First-principles data

1. tetragonal CoSr2N2 in No. 139: DFT-r2SCAN highest phonon frequency ω_max 797 cm^-1, maximum ωLO(Γ) 797 cm^-1, phonon band centre 254 cm^-1, TD derived from the average phonon frequency 487 K, widest phononic band gap 340 cm^-1, zero-point energy 47.2 meV per atom
2. cubic Al6CuAg in No. 225, Mn-for-Cu substitution, 1 in 4: WC (remark: doubtful) spin polarisation near the Fermi level -2.95 %
3. Ag2ZnSiS4 in Pc, Sr on Ag's site, site 2a at 0 0.15 0: DFT-HSE06 (remark: further charges may be stable) donor level (+/0) above Ev 2.91 eV, donor level (+/0) below Ec 0.04 eV
4. Sc6P2N in P21/c: DFT-r2SCAN average interband ε₂ between 800 and 2500 nm 26
5. rhombohedral WTl6O12 in No. 148: DFT-r2SCAN VB1–VB2 splitting 0.00 eV
6. macedonite (TiPbO3), Tb-for-Pb substitution, in the growth that favours it most: r2SCAN with HSE06 band edges (remark: further charges may be stable) E_form (EF at midgap) -0.06 eV
7. tetragonal Zr4N3 in No. 139: DFT (LDA) average DOS within approximately ±0.2 eV of the Fermi level 0.486 states/eV per atom
8. tetragonal CoLuC(100) slab in No. 131, top layer Co2C, then Lu2C: DFT-r2SCAN work function Φ 4.50 eV